Calculated properties

When tetragonal Zr₂Sn [I4/mcm, no. 140] is calculated with MACE-MPA-0 (machine-learned potential), the atomic volume is 22.8 Å³ per atom.
When tetragonal FePt₂Ni [P4/mmm, no. 123] is calculated with SevenNet-l3i5 (machine-learned potential), the atomic volume is 13.8 Å³ per atom.